At the DFT (r2SCAN) level, Sc$_{5}$IrPt$_{2}$In$_{2}$ (No. 127) shows an unscreened free-carrier plasma energy ħω_p of 2.82 eV, a lowest unscreened intraband plasma energy over electric-field directions of 2.75 eV, a first (lowest) plasmon energy of 12.55 eV, a −ε$_{1}$/ε$_{2}$ at 633 nm of 0.07, a solar absorptance of an opaque sample of 41 % and a VLT (10 nm film) of 23 %.
At the DFT (r2SCAN) level, Sr$_{2}$MgAl (No. 225) shows an unscreened free-carrier plasma energy ħω_p of 4.05 eV, a first (lowest) plasmon energy of 10.06 eV, a −ε$_{1}$/ε$_{2}$ at 633 nm of 0.27, a solar absorptance of an opaque sample of 39 %, a VLT (10 nm film) of 27 % and a mean interband ε″ (800–2500 nm) of 21.
At the DFT (r2SCAN) level, Pd$_{2}$RhSe$_{4}$ (No. 2) shows an unscreened free-carrier plasma energy ħω_p of 2.96 eV, a lowest unscreened intraband plasma energy over electric-field directions of 2.69 eV, a first (lowest) plasmon energy of 20.25 eV, a −ε$_{1}$/ε$_{2}$ at 633 nm of 0.01, a solar absorptance of an opaque sample of 44 % and a VLT (10 nm film) of 24 %.
According to DFT (r2SCAN), La$_{2}$MgRh$_{4}$P$_{3}$ (No. 115) has an unscreened free-carrier plasma energy ħω_p of 2.92 eV, a lowest unscreened intraband plasma energy over electric-field directions of 2.31 eV, a first (lowest) plasmon energy of 15.84 eV, a solar absorptance of an opaque sample of 50 %, a VLT (10 nm film) of 29 % and a width of the energy range where the principal components of Re ε differ in sign of 0.00 eV.
At the r2SCAN+rVV10 level, tetragonal BaSnSe₂F (P4/nmm) shows an unscreened free-carrier plasma energy ħω_p of 2.75 eV, a lowest unscreened intraband plasma energy over electric-field directions of 0.07 eV, a first (lowest) plasmon energy of 1.05 eV, an onset of interband transitions of 0.69 eV, an energy width of the transparent range above the plasmon of 0.00 eV and a solar absorptance of an opaque sample of 67 %.
At the DFT (r2SCAN) level, Ag$_{3}$Zn$_{3}$Ga$_{2}$ (No. 12) shows an unscreened free-carrier plasma energy ħω_p of 6.28 eV, a lowest unscreened intraband plasma energy over electric-field directions of 5.68 eV, a first (lowest) plasmon energy of 11.36 eV, a −ε$_{1}$/ε$_{2}$ at 633 nm of 0.87, a solar absorptance of an opaque sample of 22 % and a VLT (10 nm film) of 15 %.
According to DFT (r2SCAN), ScHf3Co2 (Pmc21) has an unscreened free-carrier plasma energy ħω_p of 2.80 eV, a lowest unscreened intraband plasma energy over electric-field directions of 2.27 eV, a first (lowest) plasmon energy of 16.11 eV, a solar absorptance of an opaque sample of 47 %, a VLT (10 nm film) of 22 % and a width of the energy range where the principal components of Re ε differ in sign of 0.00 eV.
According to DFT (r2SCAN), Pd$_{8}$PTe$_{2}$ (No. 12) has an unscreened free-carrier plasma energy ħω_p of 3.72 eV, a lowest unscreened intraband plasma energy over electric-field directions of 2.72 eV, a −ε$_{1}$/ε$_{2}$ at 633 nm of 0.08, a solar absorptance of an opaque sample of 43 %, a VLT (10 nm film) of 32 % and a width of the energy range where the principal components of Re ε differ in sign of 0.00 eV.